Calculated properties

- BeCdO2 (Pmn21): r2SCAN unit cell volume 81.78 Å³, number of atoms in the cell 8
- Ir₃Rh₃Al₈ (Pm): PET-MAD-S 1.6 (machine-learned potential) unit cell volume (14 atoms) 206.4 Å³
- MgCdSc₈Zr₂ (I4/mmm): HSE06 cell volume 574.7 Å³, number of formula units Z 2
- B₂NP (R3m): LDA unit-cell volume (hexagonal axes) 102.3 Å³, number of formula units Z 3
- TiNi₂ (Fd3̄m): LDA volume of the conventional unit cell 281.4 Å³, number of formula units Z 8
- La₃Ga₁₁ (Immm): r2SCAN cell volume 576.2 Å³, number of formula units Z 2
- anti-ReO3 copper nitride: B3LYP cell volume 57.83 Å³, number of atoms in the cell 4, volume per atom 14.46 Å³
- CrWMn₂Rh₁₂ (I4/mmm): PET-OMat-S (machine-learned potential) volume of the unit cell 444.0 Å³, number of formula units Z 2